First-principles data

SrAg2SiSe4 [I222] | r2SCAN and r2SCAN+rVV10 | n (E ∥ a): 2.737 | refractive index nb (E ∥ b): 2.638 | n (E ∥ c): 2.456
Co2Pt [Cmcm], -1.2% uniaxial strain along [100] | PBEsol+DMFT | maximum dynamically screened moment of a d shell in the paramagnetic state: 0.969 μ_B | maximum instantaneous local moment of a d shell: 1.691 μ_B | mass enhancement m*/m: 2.316
Sr6Ca2Mn5Fe3O24 [P2] | HSE06 | calculated bandgap Eg for a single spin orientation: 2.08 eV
ZrTa14W [Cmmm] | r²SCAN | average Bader volume of Zr: 14.5 Å^3 | average Bader volume of Ta: 18.1 Å^3 | average Bader volume of W: 21.5 Å^3
sodium metasilicate [Cmc21] | PET-OMATPES (a learned potential that was trained on r2SCAN), at its own relaxed structure and not DFT's | formation energy per atom: -2.56 eV atom⁻¹; vs experimental value: formation enthalpy = -1561.5 kJ/mol (orthorhombic, 298 K)
Hf4SnC2Te [P-6m2] | r²SCAN | colour parameter L*: 73 | color coordinate a*: 2 | CIE b*: 3 | CIELAB chroma C*: 4
Au2In [I4/mmm] | r²SCAN | distance between nearest gold atoms: 2.81 Å | nearest-neighbour Au–In distance: 2.81 Å
glassy Si0.5Mg0.27Y0.23O1.615 | r2SCAN+rVV10 (remark: a learned potential made the glass) | density: 3.39 g/cm³